Within r²SCAN, the (101) face of BiMnS₂Cl (Pnma) (terminated by Cl over S) is found to have an outward relaxation of surface Cl atoms relative to the slab center of -0.07 angstrom.

Ba₄YCuW₂O₁₂ (P4/mmm) was studied in r²SCAN, where its electron eff. mass (ab plane) equals 0.48 mₑ.